Crystal  Symmetry  Case  Functional  Result  measured
CsCl-type RhAl  -  at 1.5 GPa  DFT-PBEsol  orientation-averaged linear thermal expansion coefficient αL(300 K) 8.264 ppm/°C; thermodynamic Grüneisen parameter γth at 300 K 1.922; constant-pressure heat capacity (Cp) at 300 K 45.24 J/(mol K); entropy at 298.15 K 49.50 J/(mol K)  -
Sc2AgBe  Fm-3m  -  a learned potential, harmonic, at constant volume, on a structure that the potential relaxed and DFT didn't  lattice specific heat Cv at 298 K (harmonic phonons, ML potential) 91.6 J/(mol K)  -
WGe2  I4/mmm  -  PBEsol, harmonic  PBEsol vibrational entropy S_vib at 298 K 94.2 J/(mol K); PBEsol-calculated frequency of the lowest-lying cell-doubling phonon (negative for an unstable mode) 100 cm-1; highest Γ-point phonon frequency without LO-TO splitting (PBEsol) 267 cm-1; PBEsol mean phonon frequency ⟨ω⟩ 173 cm-1; zero-point vibrational energy calculated with PBEsol 32.3 meV/atom; top-to-bottom frequency ratio of the lowest-lying gap in the PBEsol phonon spectrum (1 when there is no gap) 1  -
Al2PSb  R3m  -  PET-OMAD-S (machine-learned potential)  lowest optical-branch frequency at the BZ center (negative for an imaginary mode) 41.34 cm-1; orientation-averaged linear thermal expansion coefficient αL(300 K) 4.088 ppm/°C; thermodynamic Grüneisen parameter γth at 300 K 0.523; constant-pressure heat capacity (Cp) at 300 K 87.92 J/(mol K); entropy at 298.15 K 111.04 J/(mol K)  -
Cu3Ge4As7  C2  -  a learned potential, quasi-harmonic to first order, at constant pressure, on a structure that the potential relaxed and DFT didn't  Cp at 300 K (MLIP) 328 J/(mol K)  -
ScRhSi2  Pnma  -  PET-MAD, by thermodynamic integration  Tm (universal MLIP) 1501 K; melting enthalpy ΔHm from a foundation-model potential 99.6 kJ/mol; volume change on fusion calculated with a universal interatomic potential 7.3 %  -
LiMg2Ag  Fm-3m  element: Ag  PBEsol, harmonic, at constant volume  PBEsol harmonic phonon heat capacity CV at 298 K 91.6 J/(mol K)  -
Pd6SiSb2  P-62m  -  a learned potential, harmonic, on a structure that the potential relaxed and DFT didn't  edge ratio ν_high/ν_low of the lowest-lying vibrational band gap predicted by an ML potential (1 for a gapless spectrum) 1.25; EZP (ML potential) 27.7 meV/atom; S_vib (298 K, MLIP) 333.0 J/(mol K)  -
rock-salt LiBr  -  -  PET-OMAD-S (machine-learned potential)  orientation-averaged linear thermal expansion coefficient αL(300 K) 38.47 ppm/°C; thermodynamic Grüneisen parameter γth at 300 K 1.738; constant-pressure heat capacity (Cp) at 300 K 49.96 J/(mol K); entropy at 298.15 K 72.46 J/(mol K)  linear thermal expansion coefficient = 50 10⁻⁶/K (NaCl type), Grüneisen parameter = 1.82 (rock salt, 295 K), heat capacity = 49.059 J/(mol K) (298.15 K, from polynomial fit to data), standard entropy = 74.27 J/(mol K) (298.15 K)
Ca3Au2Zn4Ga5  Immm  -  a learned potential, quasi-harmonic to first order, at constant pressure, on a structure that the potential relaxed and DFT didn't  Cp at 300 K (MLIP) 350 J/(mol K)  -
Sc2GaN3  I4/mmm  -  PET-OMAD-S (machine-learned potential)  entropy at 298.15 K 108.06 J/(mol K)  -
α-Mg  -  -  DFT-PBEsol  orientation-averaged linear thermal expansion coefficient αL(300 K) 23.14 ppm/°C; thermodynamic Grüneisen parameter γth at 300 K 1.508; constant-pressure heat capacity (Cp) at 300 K 24.49 J/(mol K); entropy at 298.15 K 31.52 J/(mol K)  linear thermal expansion coefficient = 25.2 10⁻⁶/K (293 K, 99.8% pure), Grüneisen parameter = 1.51 (hexagonal, 298 K), heat capacity = 24.89 J/(mol K) (near room temperature), standard entropy = 7.8 cal/(mol K) (298 K, low-temperature heat capacity)
CsCl-type CaTl  Pm-3m  -  DFT (LDA)  orientation-averaged linear thermal expansion coefficient αL(300 K) 18.94 ppm/°C; thermodynamic Grüneisen parameter γth at 300 K 1.579; constant-pressure heat capacity (Cp) at 300 K 50.62 J/(mol K); entropy at 298.15 K 94.20 J/(mol K)  -
K3ScBr6  R-3  -  a learned potential, harmonic, at constant volume, on a structure that the potential relaxed and DFT didn't  lattice specific heat Cv at 298 K (harmonic phonons, ML potential) 242 J/(mol K)  -
Sc16O21  P-1  -  a learned potential, harmonic, at constant volume, on a structure that the potential relaxed and DFT didn't  lattice specific heat Cv at 298 K (harmonic phonons, ML potential) 699 J/(mol K)  -
half-Heusler NbCoSb  -  -  PET-OMAD-S (machine-learned potential)  lowest optical-branch frequency at the BZ center (negative for an imaginary mode) 192.3 cm-1; orientation-averaged linear thermal expansion coefficient αL(300 K) 11.60 ppm/°C; thermodynamic Grüneisen parameter γth at 300 K 2.341; constant-pressure heat capacity (Cp) at 300 K 72.72 J/(mol K); entropy at 298.15 K 103.50 J/(mol K)  -